DFT results

According to r²SCAN, Ir1 Se1 Sn1 (space group P2₁/c) has a magnetic moment of 0.00 μB/formula unit. At the r2SCAN+rVV10 level, Mn1 P2 S1 Zr1 (space group Pbcm) (remark: the magnetic order is undecided) shows a magnetic moment of 3.0 μB/formula unit. According to HSE06+D3, Mg1 S2 Sn1 (space group Cmc2₁) has a magnetic moment of 0.00 μB/formula unit. At the r2SCAN+rVV10 level, Cu2 Se3 Ti1 (space group C2/m) shows a magnetic moment of 0.00 μB/formula unit. According to r2SCAN+D4, Cl4 H5 P1 (space group Cm) has a magnetic moment of 0.00 μB/formula unit. According to r²SCAN, Mo1 N2 Zn1 (space group P6̄m2) has a magnetic moment of 0.00 μB/formula unit. At the r²SCAN level, Al2 Sn2 Sr3 (space group Immm) shows a magnetic moment of 0.00 μB/formula unit. According to r²SCAN, MgTeO3 (space group Pbca) has a magnetic moment of 0.00 μB/formula unit. According to r²SCAN, Fe1 Mn1 Si1 (space group Cm) has a magnetic moment of 0.00 μB/formula unit. According to r2SCAN+rVV10, KCuPtSe5 (space group P21/m) has a magnetic moment of 0.00 μB/formula unit. According to GGA-PBEsol, B1 Co1 Ni1 (space group Ima2) has a magnetic moment of 0.34 μB/formula unit. According to r²SCAN, Ir5 Ru1 V6 (space group Cmmm) has a magnetic moment of 0.00 μB/formula unit.